Simulation summary

Within DFT-r2SCAN, TaCo3Ir (space group Cmmm) is found to have an average volume per atom of 13 A^3/atom.
Ti6RhSb (space group Pm-3) was studied in DFT-PBE, where its average volume per atom equals 17 A^3/atom.